DFT results

We ran DFT (LDA) on ordered Mg0.5Zn0.5Te [I-42d] ((110) in-plane biaxial strain of +1%) and found that its V/N is 29.7 Å^3/atom.

We ran DFT-HSE06 on Al on Ge's site next to Al on Ge's site in rutile GeO2 [P42/mnm] and found that its binding energy Eb (Fermi energy at the valence band edge, positive means attraction) is 0.26 eV, its binding energy Eb (Fermi energy at mid-gap, positive means attraction) is -0.37 eV, its binding energy Eb (Fermi energy at the conduction band edge, positive means attraction) is -0.37 eV and its binding energy Eb (neutral defects, positive means attraction) is 0.26 eV.

We ran DFT-r2SCAN on Pd8Ge2As [Immm] and found that its number of electrons in occupied 4d states per Pd atom is 9.3, its barycentre of the filled part of the Pd 4d band referenced to the Fermi energy is -3.10 eV, its number of electrons in occupied 4s states per Ge atom is 1.4, its barycentre of the filled part of the Ge 4s band referenced to the Fermi energy is -9.48 eV, its number of electrons in occupied 4p states per Ge atom is 2.7 and its barycentre of the filled part of the Ge 4p band referenced to the Fermi energy is -4.25 eV.

When ScHBrCl [P63mc] is calculated with r2SCAN+rVV10 shifted to the HSE06 gap, the photon energy hν at the 1 per micron onset of direct absorption is 3.95 eV, the theoretical optical absorption onset relative to Eg is 0.10 eV, the photon energy hν at the 10 per micron onset of direct absorption is 4.03 eV, the direct absorption coefficient at 589 nm is 0.00 per μm and the ideal solar cell efficiency η (thickness L = 0.5 μm, direct absorption) is 0.0 %.

We ran DFT-r2SCAN on YAuSn [P63mc] and found that its ε2^inter(3 eV) is 14 and its ε2^inter(5 eV) is 8.4.

We ran DFT-PBEsol on BeCd3TeSe3 [R3m] and found that its transverse wave speed cT in a polycrystalline solid is 1.873 km s⁻¹ and its Debye temperature from elastic wave velocities is 210.6 K.

We ran DFT-r2SCAN on Zr4GaC2 [P63/mmc] and found that its net spin moment is 0.00 Bohr magnetons per atom.

When Mg2ZrCo [P4mm] is calculated with DFT-r2SCAN, the Zr 4d partial density of states at the Fermi level per eV per Zr atom is 0.83 and the Co 3d partial density of states at the Fermi level per eV per Co atom is 0.30.

We ran r2SCAN+U on La2FeCrO6 [P21/c] and found that its Nv at 300 K is 3.9e+20 cm⁻³, its valence-band separation Ev1 − Ev2 within the VBM spin channel is 0.00 eV and its energy separation between the spin-up and spin-down valence-band maxima is 0.54 eV.

When ScZrTi2As2 [I4mm] is calculated with TM, the E_f is -1.10 eV atom⁻¹.

We ran PET-OMat-S (machine-learned potential) on MnIr4CuGa2 [P4/mmm] (remark: not the ground state) and found that its V/N is 13.8 Å^3/atom.

We ran r2SCAN+rVV10 with HSE06 band edges on a S vacancy defect (VS) in Tl3SbS3 [R3m] (remark: further charges may be stable) and found that its transition level ε(2+/1+) measured from the VBM is 0.73 eV, its transition level ε(2+/1+) measured down from the CBM is 1.20 eV, its transition level ε(1+/0) measured from the VBM is 1.01 eV and its transition level ε(1+/0) measured down from the CBM is 0.93 eV.

We ran HSEsol on indium tribromide [C2/m] and found that its theoretical E_gap is 3.90 eV.

When NbRhP [Pnma] is calculated with DFT-r2SCAN (remark: In frozen waves, with the same functional and other k-points, the mode nearest to the one at 76 cm⁻¹ lies at 87, so that frequency is doubtful), the percent change in lattice parameter a per 1% change in volume is 0.43, the percent change in lattice parameter b per 1% change in volume is 0.29 and the percent change in lattice parameter c per 1% change in volume is 0.28.

When Ba2Pt3O8 [R-3m] (for T = 600 K) is calculated with DFT-r2SCAN, the phonon frequency at which cumulative κ_lat reaches 50% of the total is 58 cm⁻¹ and the phonon frequency at which cumulative κ_lat reaches 90% of the total is 204 cm⁻¹.

When YF3(010) covered by TiRu(110) is calculated with r2SCAN+rVV10 (remark: this method failed a lab check: work of separation), the interfacial work of separation is 1.12 J/m².